DFT results

Calculations on NaLiSr₂H₆ (space group Fm-3m, cubic) with HSE06 yield a computed min. direct gap of 2.69 eV and a computed band-gap energy (incl. SOC) of 2.69 eV.
Calculations on P₂O₃F₄ (space group C2/c, monoclinic) with r2SCAN yield a computed min. direct gap of 6.64 eV.
With HSE06, we obtain for SnMoF₆ (space group C2/m, monoclinic) a computed min. direct gap of 2.04 eV.
Calculations on YAuSe₂ (space group Ama2, orthorhombic) with HSE06 yield a computed min. direct gap of 1.61 eV, a computed band-gap energy (incl. SOC) of 1.50 eV and a computed E_g^dir (with SOC) of 1.57 eV.
With HSE06, we obtain for K₄RhO₅ (space group I4, tetragonal) a computed min. direct gap of 2.13 eV.
Calculations on C4H2N4S4 (space group C2/c) with r²SCAN+rVV10 yield a computed min. direct gap of 3.45 eV.
Calculations on Ba3BiO3Cl3 (space group Pnma) with r²SCAN+rVV10 yield a computed min. direct gap of 4.34 eV and a computed band-gap energy (incl. SOC) of 4.15 eV.
With HSE06, we obtain for Ba₃Ca₃As₄P₂ (space group P-62m, hexagonal) a computed min. direct gap of 1.40 eV and a computed band-gap energy (incl. SOC) of 0.85 eV.
Calculations on CdZnSn₂Sb₄ (space group I-4, tetragonal) with GW (G0W0 from HSE06) yield a computed min. direct gap of 0.35 eV, a quasiparticle renormalization factor Z at the VBM of 0.75 and a Z_CBM of 0.76.
With r²SCAN+rVV10, we obtain for C₁₁H₁₁BrN₂O₂ (space group P2₁, monoclinic) a computed min. direct gap of 1.69 eV.
With HSE06, we obtain for Rb2Pd3ZrS6 (space group Fmmm) a computed min. direct gap of 2.30 eV and a computed band-gap energy (incl. SOC) of 2.19 eV.
With HSE06, we obtain for CsMgScBr₆ (space group P312, trigonal) a computed min. direct gap of 4.73 eV, a computed band-gap energy (incl. SOC) of 4.54 eV and a computed E_g^dir (with SOC) of 4.54 eV.
Calculations on Na₂Cu₃(SeO₃)₄·4H₂O (space group P2₁/c, monoclinic) with HSE06 yield a computed min. direct gap of 4.11 eV.
Calculations on ZnBeSe₂ (space group R3m, rhombohedral) with r2SCAN yield a computed min. direct gap of 2.89 eV.
Calculations on Li₃AgPu₂Se₆ (space group C2/m, monoclinic) with HSE06 yield a computed min. direct gap of 0.98 eV.
Calculations on HgV₄Cl₈ (space group C2/m, monoclinic) with r²SCAN+U yield a computed min. direct gap of 2.65 eV and a computed band-gap energy (incl. SOC) of 2.61 eV.